DFT results

formula  space group  functional  D_calc [g cm⁻³]  cohesive energy [eV per atom]  total density of states (TDOS) at EF [per eV per atom]
TaWB4  P63mc, No. 186  r2SCAN meta-GGA  12.00  7.31  0.24